DFT results

compound & space group & method & remark & result \\
\hline
hafnium zirconium selenide HfZr$_{3}$Se$_{8}$ & P1 & GGA-PBE & - & volume of the unit cell 287.9 Å³; number of formula units Z 1 \\
CdHgZn2Se4 & R3m & r²SCAN & - & volume of the unit cell (hexagonal axes) 620.6 Å³; number of atoms in the cell 24 \\
Co2Ir6Ga & P42/mnm & r²SCAN & - & volume of the unit cell (Z = 2) 245.2 Å³ \\
cadmium hafnium nitride CdHfN$_{2}$ & P3m1 & B3PW91 & - & volume of the unit cell 54.48 Å³; number of formula units Z 1 \\
potassium tungsten oxide K$_{12}$WO$_{6}$ & R$\bar{3}$ & r²SCAN & - & volume of the unit cell (hexagonal axes) 2075 Å³; number of formula units Z 3; volume per atom 36.41 Å³ \\
palladium tin lead fluoride Pd$_{2}$SnPbF$_{12}$ & R$\bar{3}$m & SevenNet-l3i5 (machine-learned potential) & - & volume of the unit cell (hexagonal axes) 647.1 Å³; number of atoms in the cell 48 \\
molybdenum germanide Mo$_{5}$Ge$_{3}$ & P6$_{3}$/mcm & r²SCAN & - & volume of the unit cell 243.3 Å³; number of formula units Z 2; volume per atom 15.21 Å³ \\
ordered Ge$_{0.5}$Si$_{0.5}$O$_{2}$ & P6$_{3}$ & rigid-ion Morse (force field) & doubtful & volume of the unit cell (12 atoms) 226.3 Å³ \\
Pd$_{5}$CuIn$_{4}$ intermetallic & P4/mmm & GGA-PBEsol & - & volume of the unit cell (Z = 1) 162.6 Å³ \\
tantalum molybdenum silicide Ta$_{2}$MoSi & Ama2 & GGA-PBEsol & - & volume of the unit cell (16 atoms) 249.7 Å³ \\
Ge$_{2}$Sn$_{2}$STe$_{3}$ & Pmmm & GGA-PBE & - & volume of the unit cell 228.4 Å³; number of formula units Z 1 \\
Zr2P3S & P4mm & r²SCAN+rVV10 & - & volume of the unit cell (6 atoms) 101.2 Å³; volume per atom 16.86 Å³ \\
TiPt$_{2}$Ga intermetallic & P6$_{3}$/mmc & r²SCAN+SOC & - & volume of the unit cell (8 atoms) 127.6 Å³ \\
Mn3P2O10 & P21/c & PBE+U & - & volume of the unit cell (Z = 2) 355.5 Å³ \\
BaYO(BO3) & C2 & r²SCAN & - & volume of the unit cell (42 atoms) 614.5 Å³ \\
RbNaHfTe3 & C2/c & r²SCAN+rVV10 & - & volume of the unit cell (24 atoms) 879.4 Å³ \\